WRhIr2 (Ama2) | r2SCAN | unscreened intraband plasma energy 4.54 eV | minimum principal-axis bare plasma energy ħω_p,min 4.39 eV | percentage of solar radiation absorbed by an opaque slab 39 % | fraction of daylight transmitted by a 10-nm-thick film 9 % | width of the photon-energy range with hyperbolic dispersion 0.00 eV | avg. Im ε_inter for λ from 800 to 2500 nm 39
Li2Pt (P6/mmm) | r2SCAN | unscreened intraband plasma energy 5.97 eV | minimum principal-axis bare plasma energy ħω_p,min 3.94 eV | lowest plasmon frequency 7.78 eV | interband absorption edge 0.70 eV | percentage of solar radiation absorbed by an opaque slab 43 %
Ca2PtZn3Ga4 (P-4m2) | r2SCAN | unscreened intraband plasma energy 5.96 eV | minimum principal-axis bare plasma energy ħω_p,min 4.76 eV | lowest plasmon frequency 13.26 eV | −ε′/ε″ (633 nm) 1.1 | percentage of solar radiation absorbed by an opaque slab 31 % | fraction of daylight transmitted by a 10-nm-thick film 34 %
NdPt (Cmcm) | r2SCAN | unscreened intraband plasma energy 5.25 eV | minimum principal-axis bare plasma energy ħω_p,min 4.15 eV | lowest plasmon frequency 12.07 eV | percentage of solar radiation absorbed by an opaque slab 46 % | fraction of daylight transmitted by a 10-nm-thick film 27 % | width of the photon-energy range with hyperbolic dispersion 0.00 eV
La7Ru2Ag2 (Cmmm) | r2SCAN | unscreened intraband plasma energy 2.61 eV | minimum principal-axis bare plasma energy ħω_p,min 2.47 eV | lowest plasmon frequency 10.39 eV | percentage of solar radiation absorbed by an opaque slab 43 % | fraction of daylight transmitted by a 10-nm-thick film 26 % | width of the photon-energy range with hyperbolic dispersion 0.00 eV
SrAg2Sb2 (P4/nmm) | r²SCAN+rVV10 | unscreened intraband plasma energy 4.37 eV | minimum principal-axis bare plasma energy ħω_p,min 1.51 eV | lowest plasmon frequency 1.79 eV | width Δ(ħω) of the transparency band above the plasmon 0.00 eV | percentage of solar radiation absorbed by an opaque slab 49 %
Sr2PtCu (P21/m) | r2SCAN | unscreened intraband plasma energy 3.49 eV | minimum principal-axis bare plasma energy ħω_p,min 2.56 eV | lowest plasmon frequency 6.58 eV | −ε′/ε″ (633 nm) 0.12 | percentage of solar radiation absorbed by an opaque slab 51 % | fraction of daylight transmitted by a 10-nm-thick film 39 %
Y2Cu3AuGe4 (P-4m2) | r2SCAN | unscreened intraband plasma energy 4.51 eV | minimum principal-axis bare plasma energy ħω_p,min 4.16 eV | lowest plasmon frequency 15.19 eV | −ε′/ε″ (633 nm) 0.05 | percentage of solar radiation absorbed by an opaque slab 40 % | fraction of daylight transmitted by a 10-nm-thick film 23 %